Within DFT-r2SCAN, the magnesium cobalt oxide Mg2CoO3 in Immm, No. 71 (remark: not the ground state) is found to have a unit cell volume (Z = 2) of 111.7 Å³.